First-principles data

Within r²SCAN, sodium copper arsenide (NaCuAs) (space group P63/mmc) is found to have a unit cell volume (6 atoms) of 122.8 Å³.

ordered La2GaSi1.5Ge1.5 (space group C2) was studied in vdW-DF2, where its unit cell volume equals 610.9 Å³ and its number of atoms in the cell equals 24.

LaTaO4 (space group P2/c) was studied in GGA-PBE, where its unit cell volume equals 168.4 Å³ and its number of atoms in the cell equals 12.

Within GGA-PBEsol, cadmium copper tin oxide (CdCu3Sn2O8) (space group Imm2) is found to have a unit cell volume of 340.2 Å³, a number of formula units Z of 2 and a volume per atom of 12.15 Å³.

Within PET-OMat-S (machine-learned potential), the Mn-Fe-Co compound MnFeCo6 (space group P4/mmm) is found to have a unit cell volume (Z = 1) of 81.38 Å³.

Within GGA-PBEsol, Mg2Mn2SiGe (space group Imma) (remark: not the ground state) is found to have a unit cell volume of 370.0 Å³ and a number of formula units Z of 4.

Within r2SCANh, strontium indium selenide (SrIn2Se4) (space group Fddd) is found to have a unit cell volume (224 atoms) of 6662 Å³.

Within N12, TiGeTe4 (space group P21212) is found to have a unit cell volume of 324.4 Å³, a number of formula units Z of 2 and a volume per atom of 27.03 Å³.

AgAuCdGeTe4 (space group I-4) was studied in GAM, where its unit cell volume equals 563.6 Å³ and its number of atoms in the cell equals 16.

Cd3Zn3S2Se4 (space group P3m1) was studied in r²SCAN, where its unit cell volume equals 295.0 Å³ and its number of formula units Z equals 1.

Within DFT-LDA, Mg2Sc2N2SO (space group I4/mmm) is found to have a unit cell volume (Z = 2) of 191.7 Å³.

the Al-W compound AlW (space group P3m1) was studied in EAM (force field), where its unit cell volume equals 104.6 Å³ and its number of atoms in the cell equals 6.

Hf4Zr2CN5 (space group C2/m) was studied in GGA-PBEsol, where its unit cell volume equals 280.5 Å³ and its number of atoms in the cell equals 24.

Pr2CuO4 (praseodymium cuprate) (space group I4/mmm) was studied in DFT-LDA, where its unit cell volume equals 173.7 Å³ and its number of atoms in the cell equals 14.

Within GGA-PBEsol, the Mn-Ir compound MnIr5 (space group P2/m) (remark: doubtful: it relaxed to a cell whose proportions differ from the given one's by over 8%) is found to have a unit cell volume of 81.75 Å³ and a number of formula units Z of 1.

sodium copper fluoride (Na2CuF6) (space group P42/mnm) was studied in r²SCAN, where its unit cell volume (18 atoms) equals 234.5 Å³.

Cd4SSe3 (space group Pm) was studied in HSE, where its unit cell volume equals 224.7 Å³ and its number of formula units Z equals 1.

the Y-Co-Ga compound Y3Co6Ga2 (space group Im-3m) was studied in r²SCAN, where its unit cell volume (Z = 4) equals 704.4 Å³ and its volume per atom equals 16.01 Å³.

HfZr2PtS8 (space group C2/m) was studied in GGA-PBEsol, where its unit cell volume equals 511.3 Å³, its number of formula units Z equals 2 and its volume per atom equals 21.30 Å³.

HfSnS3Se (space group Cm) was studied in DFT-LDA, where its unit cell volume (12 atoms) equals 267.1 Å³.

MgZnO2 (space group R-3m) was studied in DFT-LDA, where its unit cell volume (hexagonal axes) equals 110.9 Å³ and its number of formula units Z equals 3.

the Rh-Sn compound Rh3Sn (space group Pmmn) was studied in GGA-PBE, where its unit cell volume equals 124.1 Å³ and its number of formula units Z equals 2.

zinc-blende gallium mononitride was studied in r²SCAN, where its unit cell volume equals 90.96 Å³ and its number of formula units Z equals 4.

Within DFT-LDA, potassium sodium hydride (KNa2H3) (space group Immm) is found to have a unit cell volume (Z = 2) of 191.0 Å³.